Calculated properties

Tl<sub>2</sub>GeS<sub>3</sub> (P-1) by HSE => calculated least direct gap 2.43 eV
YInNb<sub>2</sub>O<sub>8</sub> (P2) by GGA-PBEsol => mean electronic relative permittivity 5.121, long-wavelength refractive index (mean over directions) 2.263
Ca<sub>2</sub>AlNbO<sub>6</sub> (P2<sub>1</sub>/c) by r²SCAN => specific heat at 300 K 0.648 J/(g K)
NiVTeS<sub>3</sub> (P3) by r2SCAN+rVV10 (remark: the magnetic order is undecided) => largest atomic moment 1.08 μB, magnetisation 0.12 T, size of the spin polarisation at Fermi level 61 %, lead of parallel spins over the best other order 0.0 meV per magnetic atom
Ag<sub>2</sub>Ni<sub>2</sub>O<sub>5</sub> (Fmmm) by HSE => sizes of the largest moments within atomic spheres (Ni) 0.89 μB, sizes of the largest moments within atomic spheres (O) 0.13 μB
ZrTe<sub>5</sub> (Cm), positive charge carriers (holes) by r2SCAN + SOC (remark: The undoped crystal's own electrons and holes change the coefficient by 10 μV/K or more up to 10¹⁸ per cm³ at 300 K, up to 10¹⁹ at 600 K and up to 10²⁰ at 900 K, and the second set's often at heavier doping and lower temperature too. Those values hang on the gap, and on giving electrons and holes the same relaxation time. r2SCAN usually makes a gap too narrow. HSE06 gives these bands a gap of 0.29 eV) => Seebeck coefficient at 600 K (doping 1e+18 per cm³) 46 μV/K, Seebeck coefficient at 600 K (doping 1e+19 per cm³) 211 μV/K, Seebeck coefficient at 600 K (doping 1e+20 per cm³) 156 μV/K, Seebeck coefficient at 600 K (doping 1e+21 per cm³) 48 μV/K
AgZr<sub>2</sub>Al (P4/mmm) by BEEF-vdW => bulk modulus 102 GPa
La<sub>4</sub>AsSe<sub>7</sub> (P-4m2), same cell size and shape as La<sub>4</sub>AsTe<sub>7</sub> by GGA-PBEsol => mean distance to the nearest neighbour 3.185 Å, mean distance from the Se site to its first shell of neighbours 3.236 Å
W3S2Se4 (P3m1), +1.5% uniaxial strain along [11-20] by r2SCAN+D3(BJ) => mean electron mass 0.40 m_e
LaYPd2 (P4/mmm) by PET-OMat-S (machine-learned potential) => lowest optical phonon at the zone centre (negative if imaginary) 50.12 cm⁻¹
VSi<sub>4</sub>C<sub>5</sub> (I-4) by r²SCAN => energy of formation -0.10 eV/atom
C<sub>9</sub>H<sub>14</sub>N<sub>2</sub>O<sub>6</sub> (P2<sub>1</sub>) by r2SCAN+rVV10 => energy above hull 175 meV/atom, cohesive energy 4.65 eV/atom, density 1.57 g/cm³